Computed values

| compound | space group | case | observed | method | remark | result |
|---|---|---|---|---|---|---|
| hexagonal Y3Pd2Au3 | P-62m, No. 189 | (10-10) surface | - | DFT-r2SCAN | - | specific surface energy 1.23 J m⁻² |
| C14H14Mn2N2O16P2 | P-1 | - | - | r2SCAN+rVV10 | - | C24 -3.7 GPa; C25 -4.9 GPa; C26 -1.3 GPa; C34 -1.8 GPa; C35 -1.7 GPa; C36 16.4 GPa |
| hexagonal RbLuTe2 | P63/mmc, No. 194 | - | - | r2SCAN+rVV10 | - | energy above the ground-state hull 0.0 meV per atom; cohesive energy of the solid 4.17 eV atom⁻¹; D_calc 6.04 g/cc; formation enthalpy with spin-orbit coupling -1.554 eV atom⁻¹ |
| antiperovskite Sr3PbO | Pm-3m, No. 221 | electron transport | - | r2SCAN with spin–orbit coupling | The undoped crystal's own electrons and holes change the coefficient by 10 μV/K or more up to 10¹⁹ per cm³ at 300 K, up to 10²⁰ at 600 K and up to 10²⁰ at 900 K, and the second set's often at heavier doping and lower temperature too. Those values, of which some even have their sign reversed, hang on the gap, and on giving electrons and holes the same relaxation time. r2SCAN usually makes a gap too narrow. HSE06 gives these bands a gap of 0.02 eV | largest ratio of power factor to scattering time at 300 K 7.3 ×10¹⁰ W/(m K² s); largest ratio of power factor to scattering time at 600 K 12 ×10¹⁰ W/(m K² s); largest ratio of power factor to scattering time at 900 K 23 ×10¹⁰ W/(m K² s) |
| monoclinic BaAu2GeSe2S2 | C2, No. 5 | - | - | r2SCAN+rVV10 | - | n(Ge 4p) per atom summed over filled states 2.2; n(Se 4p) per atom summed over filled states 4.7; band center ε_4p − E_VBM of occupied Se states -3.35 eV; n(S 3p) per atom summed over filled states 4.8; band center ε_3p − E_VBM of occupied S states -3.67 eV |
| triclinic CaMoO3 | P-1, No. 2 | - | CaMoO3 (perovskite type, Pnma): density 5.171 g/cm³ (X-ray cell volume) | r2SCAN+rVV10 | - | D_calc 4.99 g/cc; E_hull (compound itself excluded from the hull) 128 meV per atom; cohesive energy of the solid 5.92 eV atom⁻¹ |
| orthorhombic Al2GeS4 | Cccm, No. 66 | - | - | DFT-r2SCAN | - | principal component of the electric field gradient at the aluminum site -1.42 ×10²¹ V/m²; EFG asymmetry parameter η at the Al site 0.42; Al NQCC (absolute value) 5.03 MHz; highest ν_NQR(Al) 1.46 MHz; principal component of the electric field gradient at the germanium site -1.77 ×10²¹ V/m²; EFG asymmetry parameter η at the Ge site 0.64 |
| orthorhombic Sr3In3Ga8 | Immm, No. 71 | - | - | DFT-r2SCAN | - | mean Bader basin volume V_Bader of Sr 19.5 Å^3; mean Bader basin volume V_Bader of In 27.1 Å^3; mean Bader basin volume V_Bader of Ga 22.9 Å^3 |
| Sc3Ni4Ge4 | Immm | - | - | r2SCAN+rVV10 | - | ΔH_f -0.78 eV atom⁻¹ |
| monoclinic Nb7P4 | C2/m, No. 12 | - | - | DFT-r2SCAN | - | C46 13.7 GPa |
| monoclinic BaFe(PO4)2 | C2/m, No. 12 | - | - | r2SCAN+U | - | V/N 13.5 Å3/atom |
| monoclinic Pt2MoO7 | P21/c, No. 14 | - | - | DFT-PBEsol | - | net magnetic moment μ 0.00 μB per atom |
| cubic AlTa7N8 | Fm-3m, No. 225 | inner-shell 2p electrons of Al atoms, reference: aluminium, in space group 225 | - | DFT-r2SCAN | - | Fermi-referenced E_B 74.15 eV; XPS chemical shift 1.45 eV; initial-state CLS 1.02 eV; BE shift due to core-hole screening 0.44 eV |
| NbWB3 | Cmcm | (010) surface, ending in W over B | - | DFT-r2SCAN | - | mean in-plane tensile surface stress 3.4 N/m |
| monoclinic Ba3In2Sb4 | C2/c, No. 15 | - | - | DFT-HSE06 | - | theoretical E_g^dir 1.00 eV; theoretical SOC-corrected band gap 0.75 eV; theoretical E_g^dir (with SOC) 0.88 eV |
| cubic RhSbF6 | Fm-3m, No. 225 | - | - | DFT-HSE06 | - | theoretical VBM–CBM gap 2.97 eV |
| rhombohedral HfTa2Si2C5 | R3m, No. 160 | - | - | optPBE-vdW | - | ΔH_f -0.05 eV atom⁻¹ |
| hexagonal WN2 | P6422, No. 181 | - | - | DFT-HSE06 | - | theoretical VBM–CBM gap 1.61 eV |
| tetragonal MnAg2Au | I4/mmm, No. 139 | - | - | DFT-r2SCAN | - | DOS at E_F 0.31 per eV per atom |
| cubic ordered InAs0.875P0.125 | F-43m, No. 216 | - | - | r2SCAN+rVV10 shifted to the HSE06 gap | - | refractive index in the long-wavelength limit 3.41; high-frequency dielectric constant 11.6; 589 nm refractive index 3.79; direct optical absorption onset E_onset at 1 μm⁻¹ 0.60 eV; theoretical excess of the optical onset over the energy gap 0.06 eV; direct optical absorption onset E_onset at 10 μm⁻¹ 2.11 eV |
| tetragonal Cs3Mg2H7 | I4/mmm, No. 139 | - | - | DFT-HSE06 | - | theoretical E_g^dir 4.45 eV; theoretical SOC-corrected band gap 3.83 eV |
| Sr2LaRhO6 | P21/c | - | - | PBEsol+U | - | high-frequency dielectric constant 12.2; lattice contribution to the static dielectric constant 18.6; RI 3.50; double refraction 0.580; normal-incidence reflectance below the band gap 0.308; α_el 27.1 Å³ per formula unit |
| monoclinic YNiF5 | C2/c, No. 15 | - | - | r2SCAN+U | - | m_e* 15.00 m0 |
| Zr4S4Se3Te | P3m1 | - | - | mBEEF | doubtful: it includes the strain energy of another functional's geometry | ΔH_f -1.51 eV atom⁻¹ |